Y31RuAg32 (Im-3m) was studied in r2SCAN meta-GGA, where its unit cell volume equals 3011 Å³ and its number of formula units Z equals 2.
monoclinic NaSeO2F (P21/m) was studied in SevenNet-0 (machine-learned potential), where its unit cell volume equals 160.8 Å³ and its number of formula units Z equals 2.
zinc-blende GeC (F-43m) was studied in r2SCAN meta-GGA, where its unit cell volume equals 95.76 Å³, its number of atoms in the cell equals 8 and its volume per atom equals 11.97 Å³.
ilmenite-type CuVO3 (R-3) was studied in r2SCAN meta-GGA, where its unit cell volume (hexagonal axes, 30 atoms) equals 295.8 Å³.
Within PET-OMat-S (machine-learned potential), triclinic Si2GeN4 (P1) is found to have a unit cell volume of 317.2 Å³ and a number of atoms in the cell of 28.
cubic BaSrBiSbO6 (F-43m) was studied in DFT (PBEsol), where its unit cell volume equals 616.6 Å³, its number of formula units Z equals 4 and its volume per atom equals 15.42 Å³.
triclinic Ag2Zn2AlGaSe6 (P1) was studied in BEEF-vdW, where its unit cell volume equals 305.9 Å³, its number of atoms in the cell equals 12 and its volume per atom equals 25.49 Å³.
Within DFT (PBEsol), BaSrPCl (R3m) is found to have a unit cell volume (hexagonal axes, 12 atoms) of 376.8 Å³.
Within SevenNet-0 (machine-learned potential), monoclinic SrTa2Sb2O11 (Cm) is found to have a unit cell volume (Z = 2) of 512.0 Å³.
orthorhombic VOF (Pnma) was studied in r²SCAN+U, where its unit cell volume (Z = 8) equals 291.1 Å³.
Within r2SCAN meta-GGA, hexagonal CaNi5 (P6/mmm) is found to have a unit cell volume (6 atoms) of 80.28 Å³.
demicheleite-(I) (BiSI) (Pnma) was studied in DFT (PBEsol), where its unit cell volume (Z = 4) equals 360.0 Å³.